| Formula | Functional | Remark | Result | measured |
|---|---|---|---|---|
| I4/mcm Ta2Si(101) on P4/mbm KAlF4(001) | r2SCAN+rVV10 with HSE06 band edges | this method failed a lab check: a barrier's change between two metals on one substrate | barrier height ΦBn 1.56 eV; barrier height ΦBp 8.14 eV | - |
| Y3Si5 on top of Si(001) | r2SCAN with HSE06 band edges | this method failed its lab check | barrier height ΦBn 0.29 eV; barrier height ΦBp 0.83 eV | - |
| Ta2B(101) (I4/mcm)/B(10-11) (R-3m) | r2SCAN+rVV10 with HSE06 band edges | this method failed a lab check: a barrier's change between two metals on one substrate | barrier height ΦBn 1.15 eV; barrier height ΦBp 0.905 eV | - |
| YSi2(10-11) (P6/mmm)/TaON(100) (P21/c) | r2SCAN+rVV10 with HSE06 band edges | this method failed a lab check: a barrier's change between two metals on one substrate | barrier height ΦBn 0.306 eV; barrier height ΦBp 2.77 eV | - |
| NiSi2(111) (Fm-3m)/MgAl2C2(0001) (P-3m1) | r2SCAN+rVV10 with HSE06 band edges | this method failed a lab check: a barrier's change between two metals on one substrate | barrier height ΦBn 1.90 eV; barrier height ΦBp 0.625 eV | - |
| P63/mmc Zr(0001) on P-3m1 SrMg2As2(0001) | r2SCAN+rVV10 with HSE06 band edges | this method failed a lab check: a barrier's change between two metals on one substrate | barrier height ΦBn 0.09 eV; barrier height ΦBp 1.77 eV | - |
| Ir(001)/LaOCl(001) interface | r2SCAN+rVV10 with HSE06 band edges | - | barrier height ΦBn 2.29 eV | - |
| Rh3Te2 on top of 4H-SiC(0001) | r2SCAN with HSE06 band edges | this method failed its lab check | barrier height ΦBn 1.55 eV; barrier height ΦBp 1.59 eV | - |
| Pt2Si on top of Si(110), with segregated Hf | r2SCAN with HSE06 band edges | this method failed its lab check | barrier height ΦBn 0.71 eV; barrier height ΦBp 0.41 eV | - |
| Mg(0001) (P63/mmc)/GaSe(0001) (P63/mmc) | r2SCAN+rVV10 with HSE06 band edges | this method failed a lab check: a barrier's change between two metals on one substrate | barrier height ΦBn 0.322 eV; barrier height ΦBp 1.47 eV | - |
| CaAu5 on top of c-BN(001) | r2SCAN with HSE06 band edges | this method failed its lab check | barrier height ΦBn 3.81 eV; barrier height ΦBp 1.97 eV | - |
| CuAl2(110) (I4/mcm)/CaPdF6(01-12) (R-3) | r2SCAN+rVV10 with HSE06 band edges | this method failed a lab check: a barrier's change between two metals on one substrate | barrier height ΦBn 1.94 eV; barrier height ΦBp 2.50 eV | - |
| TaC on top of GaAs(001) | r2SCAN with HSE06 band edges | this method failed a lab check: a barrier's change between two contacts on one III–V crystal; this method failed a lab check: a barrier's change between two nitrides or other such compounds on Si or Ge | barrier height ΦBn 0.45 eV; barrier height ΦBp 0.78 eV | - |
| Mg on top of diamond(111) | r2SCAN with HSE06 band edges | this method failed its lab check | barrier height ΦBn 4.15 eV; barrier height ΦBp 1.15 eV | Mg on C (diamond): Schottky barrier for holes = 0.94 eV ((001) face, hydrogen-terminated surface, I-V) |
| monolayer InSe on TaN(110) | r2SCAN+rVV10 with HSE06 band edges | the sheet didn't stay whole; this method failed a lab check: a barrier's change between two contacts, against spectra | barrier height ΦBn 1.074 eV; barrier height ΦBp 1.338 eV | - |
| Au(111) (Fm-3m)/GdScO3(001) (Pnma), lattice match 2 | r2SCAN+rVV10 with HSE06 band edges | this method failed a lab check: a barrier's change between two metals on one substrate; 4f levels left out | barrier height ΦBn 3.74 eV; barrier height ΦBp 2.54 eV | - |
| PdSi on top of Si(111) | r2SCAN with HSE06 band edges | - | barrier height ΦBn 0.601 eV; barrier height ΦBp 0.518 eV | - |
| R-3m SrSn2As2(0001) on Pm-3m RbAu(110) | r2SCAN+rVV10 with HSE06 band edges | this method failed a lab check: a barrier's change between two metals on one substrate | barrier height ΦBn -0.0611 eV; barrier height ΦBp 0.241 eV | - |
| LaSn3 on top of AlGaSb2(001) | r2SCAN with HSE06 band edges | this method failed its lab check | barrier height ΦBn 0.25 eV; barrier height ΦBp 0.60 eV | - |
| Co(0001)/SnO2(101) interface | r2SCAN+rVV10 with HSE06 band edges | - | barrier height ΦBn -0.0473 eV | - |
| ZrTe2(0001) (P-3m1)/CaZn2As2(0001) (P-3m1) | r2SCAN+rVV10 with HSE06 band edges | this method failed a lab check: a barrier's change between two metals on one substrate | barrier height ΦBn 1.39 eV; barrier height ΦBp -0.180 eV | - |
| NiSi on 3C-SiC(110) | r2SCAN with HSE06 band edges | this method failed its lab check | barrier height ΦBn 0.76 eV; barrier height ΦBp 1.46 eV | - |
| CoSi2 on top of Si(001), with segregated S | r2SCAN with HSE06 band edges | this method failed its lab check | barrier height ΦBn 0.63 eV; barrier height ΦBp 0.49 eV | - |
| ZrN(100)–phosphorene monolayer interface | r2SCAN+rVV10 with HSE06 band edges | this method failed a lab check: a barrier's change between two contacts, against spectra | barrier height ΦBn 0.128 eV; barrier height ΦBp 1.389 eV | - |
| Cr2AlC(0001) (P63/mmc)/LaRhO3(110) (Pnma) | r2SCAN+rVV10 with HSE06 band edges | this method failed a lab check: a barrier's change between two metals on one substrate | barrier height ΦBn 0.95 eV; barrier height ΦBp 1.20 eV | - |
| CoSn2(101) (I4/mcm)/LaAlO3(11-20) (R-3c), lattice match 3 | r2SCAN+rVV10 with HSE06 band edges | this method failed a lab check: a barrier's change between two metals on one substrate | barrier height ΦBn 1.72 eV; barrier height ΦBp 3.52 eV | - |
| DyH2(111) (Fm-3m)/AlN(10-10) (P63mc) | r2SCAN+rVV10 with HSE06 band edges | this method failed a lab check: a barrier's change between two metals on one substrate; 4f levels left out | barrier height ΦBn 1.73 eV; barrier height ΦBp 3.91 eV | - |
| P63/mmc Tc(10-11) on Pmn21 Cu3PSe4(010) | r2SCAN+rVV10 with HSE06 band edges | this method failed a lab check: a barrier's change between two metals on one substrate | barrier height ΦBn 0.69 eV; barrier height ΦBp 0.38 eV | - |
| Zr(10-11) (P63/mmc)/AlSb(110) (F-43m) | r2SCAN+rVV10 with HSE06 band edges | this method failed a lab check: a barrier's change between two metals on one substrate | barrier height ΦBn 0.913 eV; barrier height ΦBp 0.641 eV | - |
| Ta(110) (Im-3m)/SnSe(010) (Cmcm) | r2SCAN+rVV10 with HSE06 band edges | this method failed a lab check: a barrier's change between two metals on one substrate | barrier height ΦBn 0.227 eV; barrier height ΦBp 0.262 eV | - |
| Mo3Si on top of Si(110), with segregated Bi | r2SCAN with HSE06 band edges | this method failed its lab check | barrier height ΦBn 0.46 eV; barrier height ΦBp 0.66 eV | - |
| LiGa(110) (Fd-3m)/CdSe(110) (F-43m), lattice match 2 | r2SCAN+rVV10 with HSE06 band edges | this method failed a lab check: a barrier's change between two metals on one substrate | barrier height ΦBn -0.414 eV; barrier height ΦBp 1.80 eV | - |